r²SCAN run on KNd₂NbO₆ [P2₁/c] (remark: 4f moments left out) finished: total magnetic moment = 0.00 μB/formula unit
r2SCAN+rVV10 run on AuSb₄P₅ [P1] finished: total spin moment per formula unit = 0.00 μB
r²SCAN run on TbCu₁₆Au₄In₃ [P4̄3m] (remark: 4f moments left out) finished: net moment = 0.00 μB/formula unit
r²SCAN run on Ni₃B₄ [Immm] finished: total spin moment = 0.48 μB/formula unit
HSE run on BeGeN₂ [Pna2₁] finished: total spin moment = 0.00 μB per formula unit
r²SCAN run on Y5In [Cmmm] finished: magnetic moment = 0.00 μB/formula unit
GGA-PBEsol run on Sb₂FeAlO₆ [C2/m] (remark: doubtful; another spin order may be lower) finished: total spin moment per formula unit = 2.48 μB
r²SCAN run on Mg₃Pt₁₂Sb [P4/mmm] finished: total magnetic moment per formula unit = 0.00 μB
BLYP+U run on MnAl₂TiO₆ [R3] (remark: not the ground state) finished: total magnetic moment = 5.0 μB per formula unit
r2SCANh run on Zn₁₆Si₈O₃₁S [P1] finished: magnetic moment per formula unit = 0.00 μB
GGA-PBE run on FeCo2P [I-4] finished: net magnetic moment = 3.73 μB/formula unit
r²SCAN run on lithium hydrosulfide [P4/nmm] finished: magnetic moment = 0.00 μB/formula unit
r2SCAN+U run on SrCo₆O₁₁ [P6₃/mmc] finished: total magnetic moment = 0.00 μB/formula unit
r²SCAN run on Li2PtCu [F-43m] finished: magnetic moment = 0.00 μB per formula unit
r²SCAN run on Cr₅Te₆Se₂ [C2/m] finished: magnetic moment per formula unit = 14.32 μB
r²SCAN run on Fe₃Co [P4/mmm] finished: total spin moment = 9.89 μB/formula unit